DFT results

When rhombohedral HfGdN₂ (R-3m) is calculated with r²SCAN, the electric field gradient Vzz at Gd is -10.1 ×10²¹ V/m², the Gd-site field-gradient asymmetry parameter is 0.03, the abs(CQ) for Gd is 311 MHz, the highest pure quadrupole resonance frequency of gadolinium is 155 MHz, the electric field gradient Vzz at Hf is 4.65 ×10²¹ V/m² and the Hf-site field-gradient asymmetry parameter is 0.03.

When orthorhombic SnMgLa (Pnma) is calculated with r²SCAN, the electric field gradient Vzz at La is 4.61 ×10²¹ V/m², the La-site field-gradient asymmetry parameter is 0.67, the abs(CQ) for La is 22.9 MHz, the highest pure quadrupole resonance frequency of lanthanum is 4.68 MHz, the electric field gradient Vzz at Mg is 0.51 ×10²¹ V/m² and the Mg-site field-gradient asymmetry parameter is 0.75.

When triclinic AlGa (P-1) is calculated with r²SCAN, the electric field gradient Vzz at Ga is -2.35 ×10²¹ V/m², the Ga-site field-gradient asymmetry parameter is 0.07, the abs(CQ) for Ga is 9.71 MHz, the highest pure quadrupole resonance frequency of gallium is 4.86 MHz, the electric field gradient Vzz at Al is 0.38 ×10²¹ V/m² and the Al-site field-gradient asymmetry parameter is 0.18.

We ran r2SCAN+rVV10 on SbSeI (Pnma) and found that its electric field gradient Vzz at Sb is -18.1 ×10²¹ V/m², its Sb-site field-gradient asymmetry parameter is 0.09, its abs(CQ) for Sb is 237 MHz, its highest pure quadrupole resonance frequency of antimony is 71.1 MHz, its electric field gradient Vzz at Se is 14.0 ×10²¹ V/m² and its Se-site field-gradient asymmetry parameter is 0.78.

We ran r²SCAN on monoclinic Sn₂ZrSc (P2/c) and found that its electric field gradient Vzz at Sc is -0.27 ×10²¹ V/m², its Sc-site field-gradient asymmetry parameter is 0.87, its abs(CQ) for Sc is 1.42 MHz, its highest pure quadrupole resonance frequency of scandium is 0.279 MHz, its electric field gradient Vzz at Zr is -1.24 ×10²¹ V/m² and its Zr-site field-gradient asymmetry parameter is 0.58.

We ran r²SCAN on monoclinic TlKSO₄ (P2₁/m) and found that its electric field gradient Vzz at S is -0.32 ×10²¹ V/m², its S-site field-gradient asymmetry parameter is 0.97, its abs(CQ) for S is 0.540 MHz and its highest pure quadrupole resonance frequency of sulfur is 0.309 MHz.

We ran r2SCAN+rVV10 on triclinic UTl₂Br₆ (P-1) and found that its electric field gradient Vzz at Tl is -3.86 ×10²¹ V/m² and its Tl-site field-gradient asymmetry parameter is 0.62.

When cubic YLiRb₂At₆ (Fm-3m) is calculated with r2SCAN+rVV10, the electric field gradient Vzz at Rb is 0.00 ×10²¹ V/m², the electric field gradient Vzz at Li is 0.00 ×10²¹ V/m², the electric field gradient Vzz at Y is 0.00 ×10²¹ V/m², the electric field gradient Vzz at At is 35.1 ×10²¹ V/m² and the At-site field-gradient asymmetry parameter is 0.00.

When cubic BiYSr₂O₆ (Pn-3) is calculated with r²SCAN, the electric field gradient Vzz at O is 7.85 ×10²¹ V/m², the O-site field-gradient asymmetry parameter is 0.27, the abs(CQ) for O is 4.86 MHz and the highest pure quadrupole resonance frequency of oxygen is 1.44 MHz.

We ran r2SCAN+U on trigonal NpTlCsF₆ (P312) and found that its electric field gradient Vzz at Cs is 3.45 ×10²¹ V/m², its Cs-site field-gradient asymmetry parameter is 0.00, its abs(CQ) for Cs is 0.286 MHz, its highest pure quadrupole resonance frequency of cesium is 0.061 MHz, its electric field gradient Vzz at Tl is 7.51 ×10²¹ V/m² and its Tl-site field-gradient asymmetry parameter is 0.00.

When orthorhombic Bi₁₂Rh₃Cl₂ (Fddd) is calculated with r2SCAN+rVV10, the electric field gradient Vzz at Cl is -3.23 ×10²¹ V/m², the Cl-site field-gradient asymmetry parameter is 0.57, the abs(CQ) for Cl is 6.37 MHz and the highest pure quadrupole resonance frequency of chlorine is 3.36 MHz.

We ran r2SCAN+rVV10 on triclinic C₁₀H₁₀N₂O₈S₂Zn (P-1) and found that its electric field gradient Vzz at Zn is -3.15 ×10²¹ V/m², its Zn-site field-gradient asymmetry parameter is 0.46, its abs(CQ) for Zn is 9.29 MHz and its highest pure quadrupole resonance frequency of zinc is 2.68 MHz.

We ran r²SCAN on monoclinic W₄Zn₃MgO₁₆ (P2) and found that its electric field gradient Vzz at Mg is 0.47 ×10²¹ V/m², its Mg-site field-gradient asymmetry parameter is 0.53, its abs(CQ) for Mg is 2.28 MHz and its highest pure quadrupole resonance frequency of magnesium is 0.651 MHz.

When monoclinic PtPdBa₃ (C2/m) is calculated with r²SCAN, the electric field gradient Vzz at Pd is -7.77 ×10²¹ V/m², the Pd-site field-gradient asymmetry parameter is 0.67, the abs(CQ) for Pd is 124 MHz and the highest pure quadrupole resonance frequency of palladium is 34.7 MHz.

When CaIrF6·2H2O (P21/c) is calculated with r²SCAN, the electric field gradient Vzz at Ca is 1.14 ×10²¹ V/m², the Ca-site field-gradient asymmetry parameter is 0.35, the abs(CQ) for Ca is 1.12 MHz and the highest pure quadrupole resonance frequency of calcium is 0.238 MHz.

We ran r²SCAN on tetragonal Sn₄MoTi (I4/mcm) and found that its electric field gradient Vzz at Ti is -7.90 ×10²¹ V/m², its Ti-site field-gradient asymmetry parameter is 0.00, its abs(CQ) for Ti is 47.2 MHz, its highest pure quadrupole resonance frequency of titanium is 10.1 MHz, its electric field gradient Vzz at Mo is -2.39 ×10²¹ V/m² and its Mo-site field-gradient asymmetry parameter is 0.00.

We ran r²SCAN on orthorhombic Al₅AuPtLa (Imm2) and found that its electric field gradient Vzz at La is 14.5 ×10²¹ V/m², its La-site field-gradient asymmetry parameter is 0.05, its abs(CQ) for La is 72.0 MHz and its highest pure quadrupole resonance frequency of lanthanum is 15.4 MHz.

When InRuO4 (P21/c) is calculated with r²SCAN, the electric field gradient Vzz at In is 12.2 ×10²¹ V/m², the In-site field-gradient asymmetry parameter is 0.36, the abs(CQ) for In is 228 MHz, the highest pure quadrupole resonance frequency of indium is 37.7 MHz, the electric field gradient Vzz at Ru is -7.31 ×10²¹ V/m² and the Ru-site field-gradient asymmetry parameter is 0.33.

When monoclinic AgFrPS₃ (C2/m) is calculated with r2SCAN+rVV10, the electric field gradient Vzz at Fr is 13.6 ×10²¹ V/m², the Fr-site field-gradient asymmetry parameter is 0.65, the electric field gradient Vzz at Ag is -23.0 ×10²¹ V/m², the Ag-site field-gradient asymmetry parameter is 0.15, the electric field gradient Vzz at P is -1.69 ×10²¹ V/m² and the P-site field-gradient asymmetry parameter is 0.50.

We ran r2SCAN+U on rhombohedral PuGd₆O₁₂ (R-3) and found that its electric field gradient Vzz at Gd is -21.8 ×10²¹ V/m², its Gd-site field-gradient asymmetry parameter is 0.32, its abs(CQ) for Gd is 668 MHz and its highest pure quadrupole resonance frequency of gadolinium is 340 MHz.

We ran r²SCAN on YMg2Sn3 (Cmmm) and found that its electric field gradient Vzz at Y is -1.10 ×10²¹ V/m², its Y-site field-gradient asymmetry parameter is 0.87, its electric field gradient Vzz at Mg is 0.22 ×10²¹ V/m², its Mg-site field-gradient asymmetry parameter is 0.63, its abs(CQ) for Mg is 1.08 MHz and its highest pure quadrupole resonance frequency of magnesium is 0.303 MHz.

We ran r2SCAN+U on orthorhombic VTi₃O₈ (C222) and found that its electric field gradient Vzz at V is 6.48 ×10²¹ V/m², its V-site field-gradient asymmetry parameter is 0.08, its abs(CQ) for V is 8.14 MHz and its highest pure quadrupole resonance frequency of vanadium is 1.74 MHz.

We ran r²SCAN on trigonal ReKCsF₆ (P-31c) and found that its electric field gradient Vzz at Cs is -0.125 ×10²¹ V/m², its Cs-site field-gradient asymmetry parameter is 0.00, its abs(CQ) for Cs is 0.010 MHz, its highest pure quadrupole resonance frequency of cesium is 0.002 MHz, its electric field gradient Vzz at K is 2.17 ×10²¹ V/m² and its K-site field-gradient asymmetry parameter is 0.00.

When monoclinic AlGa₂Ta₂ (C2/c) is calculated with r²SCAN, the electric field gradient Vzz at Ta is 12.4 ×10²¹ V/m², the Ta-site field-gradient asymmetry parameter is 0.43, the abs(CQ) for Ta is 951 MHz, the highest pure quadrupole resonance frequency of tantalum is 200 MHz, the electric field gradient Vzz at Ga is 4.94 ×10²¹ V/m² and the Ga-site field-gradient asymmetry parameter is 0.82.

We ran r2SCAN+rVV10 on orthorhombic WCs₃S₄ (Pnma) and found that its electric field gradient Vzz at W is -14.1 ×10²¹ V/m² and its W-site field-gradient asymmetry parameter is 0.20.

We ran r²SCAN on rhombohedral Sc₇NCl₁₂ (R-3) and found that its electric field gradient Vzz at N is 0.00 ×10²¹ V/m².

We ran r2SCAN+rVV10 on Rb4YbI6 (R-3c) and found that its electric field gradient Vzz at Yb is -0.22 ×10²¹ V/m², its Yb-site field-gradient asymmetry parameter is 0.00, its electric field gradient Vzz at I is 6.79 ×10²¹ V/m², its I-site field-gradient asymmetry parameter is 0.55, its abs(CQ) for I is 113 MHz and its highest pure quadrupole resonance frequency of iodine is 32.2 MHz.

When Y2AgS (Cmcm) is calculated with r²SCAN, the electric field gradient Vzz at Ag is -14.3 ×10²¹ V/m², the Ag-site field-gradient asymmetry parameter is 0.24, the electric field gradient Vzz at S is -1.97 ×10²¹ V/m², the S-site field-gradient asymmetry parameter is 0.23, the abs(CQ) for S is 3.31 MHz and the highest pure quadrupole resonance frequency of sulfur is 1.67 MHz.

When CsTl2Sc3F12 (R-3m) is calculated with r²SCAN, the electric field gradient Vzz at Sc is -3.84 ×10²¹ V/m², the Sc-site field-gradient asymmetry parameter is 0.35, the abs(CQ) for Sc is 20.4 MHz and the highest pure quadrupole resonance frequency of scandium is 4.32 MHz.

When orthorhombic Al₉Ni₄La₁₁ (Cmmm) is calculated with r²SCAN, the electric field gradient Vzz at Ni is 8.85 ×10²¹ V/m², the Ni-site field-gradient asymmetry parameter is 0.59, the abs(CQ) for Ni is 34.7 MHz and the highest pure quadrupole resonance frequency of nickel is 18.3 MHz.

When trigonal MnCaSrF₆ (P312) is calculated with r2SCAN+U, the electric field gradient Vzz at Sr is 7.53 ×10²¹ V/m², the Sr-site field-gradient asymmetry parameter is 0.00, the abs(CQ) for Sr is 55.6 MHz, the highest pure quadrupole resonance frequency of strontium is 9.26 MHz, the electric field gradient Vzz at Ca is 0.99 ×10²¹ V/m² and the Ca-site field-gradient asymmetry parameter is 0.00.

When Rb2NaCmF6 (I4/m) is calculated with r²SCAN, the electric field gradient Vzz at Rb is -3.32 ×10²¹ V/m², the Rb-site field-gradient asymmetry parameter is 0.00, the abs(CQ) for Rb is 10.7 MHz, the highest pure quadrupole resonance frequency of rubidium is 5.37 MHz, the electric field gradient Vzz at Na is 0.111 ×10²¹ V/m² and the Na-site field-gradient asymmetry parameter is 0.00.